Calculated properties

crystal; symmetry; system; theory; remark; result
Rb2AgVS4; Fddd, no. 70; -; r²SCAN+rVV10; -; "density 3.46 g/cm³; energy above competing phases -29 meV/atom; cohesive energy 3.87 eV/atom"
GeSiAs2; Cm, no. 8; carriers: holes; DFT-HSE06; -; "hole mass in HSE06, in the lightest direction 0.22 mₑ; hole mass in HSE06, in the heaviest direction 12.19 mₑ; assured density-of-states mass of the holes in HSE06 1.47 mₑ; complexity factor of the holes in HSE06 6.1; assured complexity factor of the holes in HSE06 5.4; least vertical distance from the holes' band to the next, near its edge, in HSE06 0.37 eV"
MgLaPt2Al2; P-3m1, no. 164; -; DFT-HSE06; -; bulk modulus 101 GPa
Sr2PtAu; P2_1/m, no. 11; -; DFT-r2SCAN; -; "colour CIELAB (L*) 71; colour CIELAB (a*) 0.00; colour CIELAB (b*) 4; colour CIELAB (C*) 4"
Ge2AsTe6; C2/c, no. 15; -; r²SCAN+rVV10; -; "elastic constant (C11) 69.8 GPa; elastic constant (C12) 29.2 GPa; elastic constant (C13) 30.9 GPa; elastic constant (C22) 49.8 GPa; elastic constant (C23) 18.6 GPa; elastic constant (C33) 55.9 GPa"
I4/mcm TiSb2(112) on P42/mnm MgF2(101); -; -; r²SCAN+rVV10; -; "shortest distance across 2.17 Å; interface dipole 0.62 eV"
Ti2FeIr2CuGa2; P-4m2, no. 115; -; DFT-r2SCAN; -; "elastic constant (C11) 303 GPa; elastic constant (C12) 89.7 GPa; elastic constant (C13) 174 GPa; elastic constant (C33) 223 GPa; elastic constant (C44) 110 GPa; elastic constant (C66) 29.7 GPa"
Ba2Zn3In; Fmmm; -; DFT-r2SCAN; -; states at the Fermi level 0.89 per eV per atom
Cs3LiZnGaSb3; P-6, no. 174; -; r²SCAN+rVV10; -; "shear modulus 16 GPa; Young's modulus 39 GPa"
antimony trifluoride (SbF3); Imm2, no. 44; -; r²SCAN+rVV10; -; mean electron effective mass 1.70 m_e
CaIrBr6; C2/m, no. 12; -; r²SCAN+rVV10; -; "Curie temperature 11 K; mean field temperature 15 K; Curie Weiss temperature 15 K; magnon bandwidth 14 meV; spin wave stiffness 51 meV Å²; exchange stiffness 0.08 pJ/m"
strontium lutetium oxide (SrLu2O4); Pnma, no. 62; Cl dopant on an O site (ClO), site 4c at 0.48 0.25 0.28, in the growth that favours it most; r²SCAN with HSE06 band edges; further charges may be stable; formation energy with Fermi level at valence band top (charge +1) -1.70 eV